Simulation summary

bismuthinite (Bi2S3) (No. 62); revPBE (remark: it relaxed far from the starting structure); unit cell volume: 710.6 Å³; number of formula units Z: 4; volume per atom: 35.53 Å³
Na2Sr6BiSbO12 (R-3); DFT (PBE); unit cell volume (hexagonal axes): 1016 Å³; number of formula units Z: 3
ordered Ge0.25Si0.75O2 (No. 12); PET-MAD-S 1.6 (machine-learned potential); unit cell volume: 195.8 Å³; number of atoms in the cell: 24; volume per atom: 8.159 Å³
CaLaIrCu (Amm2); r²SCAN+SOC; unit cell volume: 188.5 Å³; number of atoms in the cell: 8
LaSn (No. 221); r²SCAN+rVV10; unit cell volume (Z = 1): 61.83 Å³; volume per atom: 30.92 Å³
CaAl2S4 (No. 97); PET-OMat-S (machine-learned potential); unit cell volume (14 atoms): 312.2 Å³; volume per atom: 22.30 Å³
NbVSe5 (C2); hybrid DFT (HSE06); unit cell volume (28 atoms): 662.3 Å³; volume per atom: 23.65 Å³
In3Ga5P2As6 (R3m); hybrid DFT (HSE06); unit cell volume (hexagonal axes): 1167 Å³; number of atoms in the cell: 48